Calculated properties

compound	space group	case	theory	remark	result
Cr1 Mo2 S2 Se4	Pc, no. 7	T = 600 K	r2SCAN+rVV10	-	median group velocity of heat-carrying phonons along the direction of lowest thermal conductivity 1.4 km s⁻¹; median phonon scattering time for heat-carrying modes in the direction of poorest heat conduction 64 ps
Bi2 Ca1 Hf1 O6	R3, no. 146	substitutional fluorine on the oxygen site (F_O), 9b (0.03 0.75 0.61), allowed μ_i giving the lowest defect E_form	r2SCAN with HSE06 band edges	further charges may be stable	formation energy at the VBM for charge state +1 -1.85 eV